Simulation summary

When the P63/mmc Cr2AlC(0001)/Fm-3m Mg2Ge(111) interface is calculated with r²SCAN+rVV10, the shortest distance across is 2.52 Å and the interface dipole is 1.95 eV.

We ran r²SCAN+rVV10 on Fm-3m InTe(100) on I4/mmm Ca4Sb2O(001) and found that its shortest distance across is 2.95 Å and its interface dipole is 0.84 eV.

We ran r²SCAN+rVV10 on the Pnma CoB(210)/Aem2 Bi2TeO5(100) interface and found that its shortest distance across is 1.45 Å and its interface dipole is 1.62 eV.

When the P63/mmc Mg(10-11)/Fm-3m NiO(100) interface is calculated with r²SCAN+rVV10, the shortest distance across is 2.00 Å and the interface dipole is 0.08 eV.

We ran r²SCAN+rVV10 on the Im-3m Ta(110)/R-3m YOF(0001) interface and found that its shortest distance across is 2.17 Å and its interface dipole is 1.71 eV.

We ran r²SCAN+rVV10 on the Fm-3m Ir(100)/P4/nmm WO3(001) interface and found that its shortest distance across is 2.04 Å and its interface dipole is -0.591 eV.

When the P63/mmc CuS(0001)/Fm-3m Au(111) interface is calculated with r²SCAN+rVV10, the shortest distance across is 2.60 Å.

We ran r²SCAN+rVV10 on the I41md NbAs(001)/Fm-3m Ir(100) interface and found that its shortest distance across is 2.45 Å.

When P-6m2 ZrTe(11-20) on R-3m Bi2Te3(0001) is calculated with r²SCAN+rVV10, the shortest distance across is 2.88 Å.

When the Pmmn Cu3Al(001)/I4/m Ga2Te5(101) interface is calculated with r²SCAN+rVV10, the shortest distance across is 2.38 Å and the interface dipole is -0.52 eV.

We ran r²SCAN+rVV10 on the Fm-3m Ag(111)/Pnma Ba3GeO(010) interface and found that its shortest distance across is 3.16 Å and its interface dipole is 2.29 eV.

We ran r²SCAN+rVV10 on the Im-3m Na(110)/Pnma Ba3GeO(010) interface and found that its shortest distance across is 2.38 Å and its interface dipole is 1.26 eV.

We ran r²SCAN+rVV10 on the Fm-3m HfB12(111)/P-3m1 Mg3Sb2(0001) interface and found that its shortest distance across is 2.36 Å.

When the P4/mmm MnPt(001)/Pm-3m SrTiO3(100) interface is calculated with r²SCAN+rVV10, the shortest distance across is 1.98 Å.

We ran r²SCAN+rVV10 on the P-3m1 Sb2Te(0001)/Fm-3m CeO2(111) interface and found that its shortest distance across is 3.09 Å and its interface dipole is -0.06 eV.

We ran r²SCAN+rVV10 on the P63/mmc Lu(10-10)/Fd-3m Si(100) interface and found that its shortest distance across is 2.74 Å and its interface dipole is -0.958 eV.

We ran r²SCAN+rVV10 on the P213 OsSi(110)/P3221 SiO2(10-11) interface, lattice match 2 and found that its shortest distance across is 1.67 Å.

We ran r²SCAN+rVV10 on P4/nmm HfSiS(001) on R-3m NaInS2(10-14) and found that its shortest distance across is 3.21 Å and its interface dipole is 0.0362 eV.

We ran r²SCAN+rVV10 on the I41md TaP(001)/P-4m2 CdZnTe2(100) [zincblende (110)] interface and found that its shortest distance across is 2.82 Å.

When P4/mmm BaNb4O6(001) on P-4m2 AlInP2(100) [zincblende (110)] is calculated with r²SCAN+rVV10, the shortest distance across is 2.72 Å and the interface dipole is -1.67 eV.

When P-3m1 PtSe2(0001) on P-3m1 CaMg2Sb2(0001) is calculated with r²SCAN+rVV10, the shortest distance across is 2.66 Å and the interface dipole is 0.97 eV.

We ran r²SCAN+rVV10 on Fm-3m Ag(110) on I-42d MgGeAs2(110) and found that its shortest distance across is 2.56 Å and its interface dipole is -0.52 eV.

We ran r²SCAN+rVV10 on Fd-3m NdMg2(110) on I-42d ZnSnSb2(110) and found that its shortest distance across is 2.68 Å and its interface dipole is -1.24 eV.

We ran r²SCAN+rVV10 on the I4/mcm W5Si3(100)/4H SiC(10-10) interface and found that its shortest distance across is 2.01 Å and its interface dipole is -0.564 eV.